Simulation summary

Sc2GeTe4 (C2/m, #12) was studied in DFT (r2SCAN), where its Frohlich mass (hole) equals 0.65 m_e and its Frohlich mass (electron) equals 0.37 m_e.